Calculated properties

We ran DFT (r2SCAN) on Re2AuPdN4 (space group No. 6) and found that its magnetic moment is 0.00 μB per formula unit. We ran r2SCAN+rVV10 on Tl3CsCl4 (space group No. 229) and found that its magnetic moment is 0.00 μB per formula unit. We ran DFT (r2SCAN) on AlZn15Ir16Os16Ta16 (space group No. 217) and found that its magnetic moment is 0.00 μB per formula unit. When calcium perrhenate (CaRe2O8) (space group No. 82) is calculated with DFT (r2SCAN), the magnetic moment is 0.00 μB per formula unit. We ran r2SCAN+rVV10 on BeSiO3 (space group No. 4) and found that its magnetic moment is 0.00 μB per formula unit. When NbGaBa2O6 (space group No. 194) is calculated with DFT (r2SCAN), the magnetic moment is 0.00 μB per formula unit. We ran r2SCAN+rVV10 on InK3P2 (space group No. 72) and found that its magnetic moment is 0.00 μB per formula unit. We ran DFT (r2SCAN) on Al4Zn2PdNiEu2 (space group No. 38) (remark: another spin order may be lower) and found that its magnetic moment is 13.90 μB per formula unit. When InSm3N (space group No. 221) is calculated with DFT (r2SCAN) (remark: 4f moments left out), the magnetic moment is 0.00 μB per formula unit. We ran DFT (r2SCAN) on KRb3O2 (space group No. 12) and found that its magnetic moment is 0.00 μB per formula unit. We ran DFT (r2SCAN) on Sr2InTaO6 (space group P21/c) and found that its magnetic moment is 0.00 μB per formula unit. When CoMnFe2O6 (space group Ibca) is calculated with r2SCAN+U, the magnetic moment is 0.00 μB per formula unit. When Mn4Sr2Si3Ge (space group No. 38) is calculated with optB86b-vdW (remark: another spin order may be lower), the magnetic moment is 7.61 μB per formula unit. When TiScSiP (space group No. 59) is calculated with DFT (r2SCAN), the magnetic moment is 0.00 μB per formula unit. When MgTa2B6 (space group R-3m) is calculated with DFT (r2SCAN), the magnetic moment is 0.00 μB per formula unit. When CoLi5SeO2 (space group No. 123) is calculated with DD-r2SCANH (remark: another spin order may be lower), the magnetic moment is 2.00 μB per formula unit.